| crystal | space group | method | remark | result |
|---|---|---|---|---|
| ZnSn | Pm-3m, no. 221 | GGA-PBEsol | - | unit-cell volume (Z = 1) 41.75 Å³ |
| Rb2AgHoF6 | I4/m, no. 87 | SevenNet-l3i5 (machine-learned potential) | - | volume of the unit cell (20 atoms) 385.7 Å³ |
| KLaS2 | R-3m | PET-OMAD-S (machine-learned potential) | - | unit-cell volume (hexagonal axes, Z = 3) 339.2 Å³; volume per atom 28.26 Å³ |
| VPd7 | I4/mmm, no. 139 | SevenNet-l3i5 (machine-learned potential) | - | cell volume V 242.7 Å³; number of formula units Z 2; volume per atom 15.17 Å³ |
| Mn2Ni3Ge | I4/mmm, no. 139 | GGA-PBE | - | unit cell volume 289.2 Å³; number of atoms in the cell 24 |
| ScInN2 | R-3m, no. 166 | r²SCAN | - | unit-cell volume (hexagonal axes) 144.9 Å³; number of formula units Z 3 |
| Nb2O5 | C2/m, no. 12 | HSE | - | cell volume (14 atoms) 247.1 Å³ |
| HgP2 | R3m | rev-vdW-DF2 | - | conventional cell volume (hexagonal axes, 9 atoms) 206.5 Å³ |
| LuTlSSe | P-6m2, no. 187 | r²SCAN | - | volume of the conventional unit cell (Z = 2) 211.5 Å³ |
| Ti2CdI4 | C2/m, no. 12 | SOGGA | - | unit-cell volume 437.2 Å³; number of formula units Z 2 |
| Na | Fm-3m, no. 225 | GGA-PBEsol | - | unit cell volume 145.3 Å³; number of atoms in the cell 4; volume per atom 36.33 Å³ |
| HfSSe | Cm, no. 8 | vdW-DF3-opt2 | - | volume of the conventional unit cell 705.6 Å³; number of atoms in the cell 30 |
| Li2AuIn | F-43m, no. 216 | r²SCAN | - | unit cell volume 273.7 Å³; number of atoms in the cell 16 |
| K4Be3O5 | C2/c | r²SCAN | - | unit-cell volume 702.2 Å³; number of atoms in the cell 48 |
| Rb2CdZnF6 | Fm-3m, no. 225 | GGA-PBEsol | - | conventional cell volume 614.8 Å³; number of formula units Z 4 |
| GeSe2 | P-3m1 | rev-vdW-DF2 | - | volume of the conventional unit cell (Z = 1) 68.88 Å³ |
| CuGePTe | R3m, no. 160 | HSE | - | volume of the conventional unit cell (hexagonal axes, 12 atoms) 277.1 Å³; volume per atom 23.09 Å³ |
| Sr | Im-3m, no. 229 | r²SCAN | - | cell volume V (2 atoms) 111.7 Å³; volume per atom 55.83 Å³ |
| Ti2CrN | R-3m | HSE | doubtful | volume of the unit cell (hexagonal axes) 163.4 Å³; number of formula units Z 3; volume per atom 13.62 Å³ |
| Ti6In2O | Fm-3m, no. 225 | MS2 | - | unit cell volume (Z = 4) 571.7 Å³; volume per atom 15.88 Å³ |
| WS2 | Pmn2_1, no. 31 | HSE06+D3(BJ) | - | volume of the conventional unit cell 206.1 Å³; number of atoms in the cell 12 |
| layered hexagonal ScN | - | AM05 | - | unit cell volume 52.65 Å³; number of atoms in the cell 4 |
| argutite (GeO2) | - | PBEsol+D3(BJ) | - | unit cell volume 56.30 Å³; number of atoms in the cell 6 |
| UCuGa | P6_3mc, no. 186 | r²SCAN | - | unit cell volume 115.3 Å³; number of atoms in the cell 6 |
| Ni2Cu3 | R-3m, no. 166 | r²SCAN | - | cell volume (hexagonal axes, Z = 3) 165.6 Å³ |
| CsRbAu2F8 | Imm2, no. 44 | HSE | - | volume of the conventional unit cell (24 atoms) 467.8 Å³ |
| Co2PtSiO4 | Fmm2 | r²SCAN | - | cell volume 384.8 Å³; number of formula units Z 4 |
| WCr2 | Fd-3m, no. 227 | r²SCAN | - | cell volume V 308.1 Å³; number of atoms in the cell 24 |
| hexagonal Laves phase CaMg2 | - | r²SCAN | - | volume of the unit cell (Z = 4) 339.1 Å³ |
| 1T-TaSe2 | P-3m1 | r2SCAN+D3(BJ) | - | unit cell volume (Z = 1) 65.91 Å³ |
| FeCo2Ni3 | P4mm, no. 99 | EAM (force field) | - | unit-cell volume 66.55 Å³; number of formula units Z 1 |
| TmAu3 | P6_3/mmc, no. 194 | GGA-PBE | - | cell volume V (8 atoms) 158.3 Å³; volume per atom 19.79 Å³ |